Calculated properties

According to PET-OMat-S (machine-learned potential), tetragonal HfCo2Si (P4/mmm) has a unit-cell volume of 51.75 Å³, a number of formula units Z of 1 and a volume per atom of 12.94 Å³.
At the PBEsol level, half-Heusler ZrRhBi shows a unit-cell volume (12 atoms) of 257.4 Å³.
According to r²SCAN, LaGdO2Cl2 (P4mm) has a unit-cell volume of 111.3 Å³ and a number of atoms in the cell of 6.
According to PET-OMat-S (machine-learned potential), rhombohedral La2Sc3 (R-3m) has a unit-cell volume (hexagonal axes) of 434.2 Å³ and a number of formula units Z of 3.
At the r2SCANh level, antiperovskite Mg3AsN shows a unit-cell volume (Z = 1) of 73.85 Å³.
According to HSE06, cubic MnCuCoAl (F-43m) has a unit-cell volume (16 atoms) of 212.4 Å³.
At the WC level, A-lanthanum sesquioxide shows a unit-cell volume of 80.46 Å³, a number of atoms in the cell of 5 and a volume per atom of 16.09 Å³.
According to r²SCAN, orthorhombic TiTaMo2 (Cmcm) has a unit-cell volume of 259.3 Å³, a number of atoms in the cell of 16 and a volume per atom of 16.20 Å³.